- Mg2As2O7 [C2/c]: r2SCAN meta-GGA net moment 0.00 μB/formula unit
- monoclinic BeAl2SnN4 [Pc, monoclinic]: r2SCAN meta-GGA total moment μ_tot 0.00 μB per formula unit
- tetragonal CsNi4CuSnS2 [P4/mmm, tetragonal]: r2SCAN+rVV10 net magnetic moment 0.00 μB per formula unit
- Y4NiCu3Si4 [P63/mmc]: r2SCAN meta-GGA magnetic moment per formula unit 0.00 μB